Computed values

r²SCAN+U gives tetragonal CuFeO$_{2}$ (I$\bar{4}$2d, #122) a volume of the conventional unit cell of 187.5 Å³ and a number of formula units Z of 4.
PET-OMAD-S (machine-learned potential) gives tetragonal LuScGaN$_{3}$ (I4mm, #107) a volume of the conventional unit cell of 135.4 Å³ and a number of formula units Z of 2.
r2SCAN meta-GGA gives tetragonal Mo$_{2}$FeNi (P4/mmm, #123) a volume of the conventional unit cell (Z = 1) of 52.88 Å³.
r²SCAN+rVV10 predicts that trigonal TiTeSe (P3m1, #156) has a volume of the conventional unit cell of 74.37 Å³ and a number of atoms in the cell of 3.